At the DFT (r2SCAN) level, SmMn6Sn6 [P6/mmm] (remark: 4f levels left out) shows a density of states at the Fermi energy including spin-orbit interaction of 0.55 per eV per atom.
According to DFT (r2SCAN), Ba2MgAu4Ga3 [P-4m2] has a reflectance (λ = 450 nm) of 61 %, a reflectance (λ = 550 nm) of 64 %, a reflectance (λ = 633 nm) of 65 % and a reflectance (λ = 650 nm) of 64 %.
At the DFT (r2SCAN) level, WSb2O6 [P-1] shows a Pugh ratio (K/G) of 1.53, a longitudinal speed of sound of 3.87 km/s, a sound velocity vT (shear mode) of 2.29 km/s, a mean sound velocity vm of 2.54 km/s, a Debye temp. of 311 K and a minimum lattice thermal conductivity κ_min of 0.80 W/(m·K).
At the r²SCAN+rVV10 level, Ta2Ti3Ir [R-3m] shows a DOS near EF (about ±0.4 eV) of 0.747 states/eV per atom.